La2PdPtSi4 (No. 38) | r2SCAN | width of the hyperbolic region: 0.00 eV | average interband contribution to Im(ε) in the 800–2500 nm range: 26
Ba6BiSe4 (Cmcm) | r2SCAN+rVV10 | mean Ba Bader volume: 31.6 Å3 | mean Bi Bader volume: 64.7 Å3 | mean Se Bader volume: 43.6 Å3
ordered Hf0.5Zr0.5Au2 (No. 123) | r2SCAN | mean-field critical temperature: 128 K | paramagnetic Curie temperature θp: 128 K
BaSrMgAsP (No. 36) | r2SCAN and r2SCAN+rVV10 | high-frequency relative permittivity: 7.48 | ionic dielectric constant: 7.14 | refractive index: 2.73 | birefringence Δn: 0.042 | electronic zero-frequency reflectivity R(0): 0.216 | αel: 23.9 Å³ per formula unit